Calculated properties

[PBEsol + spin-orbit coupling] ThPtIn in P-62m: high-energy cut-off of the phonon spectrum = 23 meV
[DFT (r2SCAN)] Y3ZrRh4 in P4/mmm: high-energy cut-off of the phonon spectrum = 28 meV